First-principles data

With DFT-r2SCAN, we obtain for monoclinic Mg<sub>3</sub>Cu<sub>7</sub>Si<sub>4</sub> in C2/m a volume of the unit cell (28 atoms) of 396.8 Å³ and a volume per atom of 14.17 Å³.

Calculations on rhombohedral CsYTe<sub>3</sub>O<sub>8</sub> in R-3 with B3LYP yield a volume of the unit cell (hexagonal axes) of 1434 Å³ and a number of atoms in the cell of 78.

With DFT-r2SCAN, we obtain for orthorhombic HfRhGe<sub>2</sub> in Pbam a volume of the unit cell (48 atoms) of 777.6 Å³.

With DFT-PBEsol, we obtain for trigonal ScInAlN<sub>3</sub> in P3m1 a volume of the unit cell of 64.25 Å³, a number of atoms in the cell of 6 and a volume per atom of 10.71 Å³.

Calculations on Mn2FeNbO6 in R3 with MACE-MPA-0 (machine-learned potential) (remark: not the ground state) yield a volume of the unit cell (hexagonal axes) of 353.5 Å³, a number of atoms in the cell of 30 and a volume per atom of 11.78 Å³.

Calculations on monoclinic Cs<sub>6</sub>H<sub>2</sub>ClF<sub>3</sub> in C2/m with r2SCAN+rVV10 yield a volume of the unit cell of 729.1 Å³ and a number of formula units Z of 2.

With DFT (LDA), we obtain for zinc-blende mercuric telluride a volume of the unit cell of 268.9 Å³, a number of atoms in the cell of 8 and a volume per atom of 33.61 Å³.

Calculations on orthorhombic GaIn<sub>5</sub>N<sub>6</sub> in Amm2 with DFT-PBEsol yield a volume of the unit cell (24 atoms) of 339.8 Å³ and a volume per atom of 14.16 Å³.

Calculations on BaCd2P2 in P-3m1 with PET-OMat-S (machine-learned potential) yield a volume of the unit cell of 131.1 Å³ and a number of formula units Z of 1.

With SevenNet-l3i5 (machine-learned potential), we obtain for monoclinic Y<sub>6</sub>AlN<sub>7</sub> in C2/m a volume of the unit cell of 394.9 Å³ and a number of formula units Z of 2.

Calculations on Ag8In7NbTe8Se8 in C2 with r2SCAN+rVV10 yield a volume of the unit cell (64 atoms) of 1937 Å³.

Calculations on tetragonal Ba<sub>2</sub>ScSbO<sub>6</sub> in P4/mmm with DFT-r2SCAN yield a volume of the unit cell of 140.1 Å³ and a number of formula units Z of 1.

With DFT-r2SCAN, we obtain for K2HgSe4 in I-42d a volume of the unit cell (Z = 4) of 1279 Å³.

Calculations on orthorhombic CaZn<sub>2</sub>AlSi in Imm2 with DFT-r2SCAN yield a volume of the unit cell (Z = 2) of 182.3 Å³.

Calculations on rhombohedral SnZnSe<sub>2</sub> in R3m with DFT (LDA) yield a volume of the unit cell (hexagonal axes) of 307.2 Å³ and a number of formula units Z of 3.

With DFT-PBEsol, we obtain for FeB-type titanium monoboride a volume of the unit cell (Z = 4) of 83.17 Å³.